Computed values

Sr2SiGeO6 (P21)
functional: r2SCAN meta-GGA
lowest optical-branch frequency at the BZ center (negative for an imaginary mode): 49.27 cm-1
ε_∞ (isotropic average): 2.882
static refractive index n(0) averaged over directions: 1.698

Pt2AgIn4 (R-3m)
functional: r2SCAN meta-GGA
heat of formation: -0.43 eV/atom

CeCo3B2 (P6/mmm)
functional: r2SCAN meta-GGA
heat of formation: -0.39 eV/atom

Y2MoCrSi2C (Cm)
functional: r2SCAN meta-GGA
calculated E_gap: 0.00 eV

TiS (P-6m2)
functional: vdW-DF-cx
Θ_D (elastic): 655.3 K

orthorhombic MnCoSi (Pnma)
functional: r2SCAN meta-GGA
incompressibility: 168 GPa

Ca2FeIr2 (Immm)
functional: r2SCAN meta-GGA
3d-projected local density of states at the Fermi level per eV per calcium atom: 0.23
3d-projected local density of states at the Fermi level per eV per iron atom: 0.65
5d-projected local density of states at the Fermi level per eV per iridium atom: 1.16

CaTa4O11 (P6322)
functional: r2SCAN meta-GGA
refractive index for light polarized perpendicular to the c axis: 2.158
refractive index for light polarized along the c axis: 2.215